We ran PBEsol on Ni8AgCu3Sn4 in P4/mmm, No. 123 and found that its average DOS within approximately ±0.4 eV of the Fermi level is 0.558 states/eV per atom.

When CaAg in Pm-3m is calculated with LDA, the average DOS within approximately ±0.4 eV of the Fermi level is 0.683 states/eV per atom.